crystal & space group & case & theory & remark & formation energy with Fermi level in mid gap [eV] \\
\hline
α-BeCl2 & - & point defect V_Be, in the growth that favours it most & r²SCAN+rVV10 with HSE06 band edges & - & 1.23 \\
AlN & - & point defect Pt_i, in the growth that favours it most & r²SCAN with HSE06 band edges & further charges may be stable & 8.37 \\
ZnInGaO4 & R3m & Li on In's site, in the growth that favours it most & r²SCAN with HSE06 band edges & - & 3.31 \\
orthorhombic RbGe3As3 & Pnma, #62 & point defect O_As, site 4c at 0.12 0.25 0.42, in the growth that favours it most & r²SCAN+rVV10 with HSE06 band edges & further charges may be stable & 1.62 \\
orthorhombic Ag2GeO3 & P212121, #19 & point defect C_O, site 4a at 0.19 0.64 0.71, in equilibrium with the phases into which the crystal would decompose & r²SCAN with HSE06 band edges & - & 8.77 \\
triclinic Bi3TaO7 & P-1, #2 & point defect V_Bi, site 2i at 0.27 0.54 0.87, in the growth that favours it most & r²SCAN with HSE06 band edges & - & 0.25 \\
tetragonal BaZnPF & P4/nmm, #129 & point defect O_P, in the growth that favours it most & r²SCAN with HSE06 band edges & - & 1.65 \\
rhombohedral CdGa4As4Se & R3m, #160 & point defect Li_Cd, in the growth that favours it most & r²SCAN with HSE06 band edges & - & 0.16 \\
monoclinic RbBaScSi3O9 & P21/c, #14 & point defect H_i, in the growth that favours it most & r²SCAN with HSE06 band edges & - & 1.27 \\
3C-SiC & F-43m, #216 & point defect Na_Si, in the growth that favours it most & r²SCAN with HSE06 band edges & further charges may be stable & 6.32 \\
monoclinic Cu2ZnSiS4 & Pc, #7 & point defect V_Zn, in the growth that favours it most & r²SCAN with HSE06 band edges & further charges may be stable & -0.03 \\
C6H4N4O3Zn & P21/c & H vacancy, site 4e at 0.47 0.63 0.23, in equilibrium with the phases into which the crystal would decompose & r²SCAN+rVV10 with HSE06 band edges & further charges may be stable & 1.63 \\
orthorhombic Ca3B2N4 & Pnnm, #58 & point defect V_Ca, site 2a at 0 0 0, in the growth that favours it most & r²SCAN with HSE06 band edges & further charges may be stable & 2.58 \\
CaTiSiO5 & C2/c & Fe on Ti's site, in the growth that favours it most & r²SCAN with HSE06 band edges & further charges may be stable & 0.69 \\
tetragonal SrMg3TiN4 & I41/a, #88 & point defect Li_Mg, site 16f at 0.02 0.41 0.56, in the growth that favours it most & r²SCAN with HSE06 band edges & further charges may be stable & 0.55 \\
trigonal CsNO2 & P3121, #152 & point defect V_Cs, in equilibrium with the phases into which the crystal would decompose & r²SCAN with HSE06 band edges & further charges may be stable & 2.13 \\
hexagonal LiBaAs & P-6m2, #187 & point defect H_i, in the growth that favours it most & r²SCAN+rVV10 with HSE06 band edges & - & 0.27 \\
AgCuGa2Se4 & I-4 & Sr on Ag's site, in the growth that favours it most & r²SCAN with HSE06 band edges & - & 1.69 \\
Ag2CdGeTe3Se & Cm & F on Se's site, in the growth that favours it most & r²SCAN+rVV10 with HSE06 band edges & - & 1.46 \\
trigonal Hf2N2S & P-3m1, #164 & point defect V_S, in the growth that favours it most & r²SCAN with HSE06 band edges & further charges may be stable & 0.96 \\
cubic MgCd3Se4 & P-43m, #215 & point defect Li_Cd, in the growth that favours it most & r²SCAN+rVV10 with HSE06 band edges & further charges may be stable & 0.43 \\
tetragonal Be2GeSiAs4 & I-4, #82 & point defect O_As, in the growth that favours it most & r²SCAN with HSE06 band edges & - & 3.65 \\
1T-HfS2 & - & point defect H_i, in the growth that favours it most & r²SCAN+rVV10 with HSE06 band edges & - & 0.94 \\
SrBiS2F & P4/nmm & F vacancy, in the growth that favours it most & r²SCAN+rVV10 with HSE06 band edges & By its imaginary polar vibration the perfect crystal would distort at 0 K, and these numbers are for the undistorted form & -0.07 \\
stannite Cu2HgSiTe4 & - & point defect Sm_Hg, in the growth that favours it most & r²SCAN+rVV10 with HSE06 band edges & - & 1.74 \\
rhombohedral HgGa4As4Se & R3m, #160 & point defect V_As, site 3a at 0 0 0.05, in the growth that favours it most & r²SCAN+rVV10 with HSE06 band edges & further charges may be stable & 2.25 \\
orthorhombic ScInS3 & Cmc21, #36 & point defect S_In, in the growth that favours it most & r²SCAN+rVV10 with HSE06 band edges & - & 1.22 \\
wurtzite BeTe & P63mc & Al on Be's site, in the growth that favours it most & r²SCAN with HSE06 band edges & further charges may be stable & 0.91 \\
orthorhombic Sr2MgSb2 & Cmc21, #36 & point defect Ho_Sr, site 4a at 0 0.03 0, in the growth that favours it most & r²SCAN+rVV10 with HSE06 band edges & - & 0.22 \\
wurtzite ZnTe & - & point defect Cu_Zn, in the growth that favours it most & r²SCAN+rVV10 with HSE06 band edges & - & -0.29 \\
ZrS3 & Cmcm & F on S's site, site 4c at 0 0.72 0.25, in the growth that favours it most & r²SCAN+rVV10 with HSE06 band edges & - & 1.12 \\
rhombohedral Bi6TeO12 & R-3, #148 & point defect V_O, site 18f at 0.04 0.2 0.39, in the growth that favours it most & r²SCAN+rVV10 with HSE06 band edges & further charges may be stable & 1.17 \\